r2SCAN gives monoclinic AuRhS2 (C2/c) (600 K) a 50% quantile of the κL-weighted phonon frequency distribution for a 100 nm grain size of 108 cm^-1 and a 90% quantile of the κL-weighted phonon frequency distribution for a 100 nm grain size of 191 cm^-1.